DFT results

glassy silicon aluminum oxide (Al/(Si+Al) = 0.43) was studied in r2SCAN+rVV10 (remark: a learned potential made the glass), where its vibrational contribution to the entropy at 300 K equals 1.70 k_B per atom and its ZPVE equals 99.1 meV/atom.